Computed values

compound & symmetry & functional & result \\
\hline
CdZn2O3 & P63mc & PBE & cell volume V 166.2 Å³; number of atoms in the cell 12; volume per atom 13.85 Å³ \\
Na3Sm4BiRh5Ta3O24 & P21/m & r²SCAN & conventional cell volume (Z = 2) 947.2 Å³ \\
Pb3(B3O7)(NO3) & Pnma & LAK & volume of the unit cell 950.0 Å³; number of atoms in the cell 68; volume per atom 13.97 Å³ \\
Ga2Se5 & C2/m & MACE-MPA-0+D3(BJ) (machine-learned potential) & unit cell volume 352.9 Å³; number of formula units Z 2 \\
SrZnO2 & Pnma & r²SCAN & unit cell volume (16 atoms) 220.0 Å³ \\
In & I4/mmm & LDA & volume of the unit cell (2 atoms) 49.22 Å³ \\
BaPd2As2 & P4/mmm & r²SCAN & conventional cell volume (Z = 1) 111.5 Å³ \\
alpha-MoSi2 & I4/mmm & PET-OMat-S (machine-learned potential) & cell volume (Z = 2) 81.38 Å³ \\
InAl5P5Sb & Cm & r²SCAN & unit-cell volume (Z = 2) 543.1 Å³ \\
Li2CP2 & I4/mmm & AM05 & unit cell volume (Z = 2) 240.0 Å³ \\
ZnTiGa2 & P4/mmm & optB88-vdW & volume of the unit cell (4 atoms) 60.91 Å³ \\
Tl5Nb2S4Br9 & Immm & r2SCAN+rVV10 & conventional cell volume 1146 Å³; number of atoms in the cell 40; volume per atom 28.64 Å³ \\
Ni3AuIn8 & Pm-3m & PET-OMAD-S (machine-learned potential) & unit-cell volume (Z = 1) 241.9 Å³ \\
calcium ferrite-type CaAl2O4 & Pnma & r²SCAN & unit cell volume 263.2 Å³; number of atoms in the cell 28 \\
Li2RhGa & F-43m & r²SCAN & volume of the unit cell 209.9 Å³; number of formula units Z 4 \\
HfTaW & Imma & LDA & volume of the conventional unit cell (Z = 4) 218.6 Å³; volume per atom 18.21 Å³ \\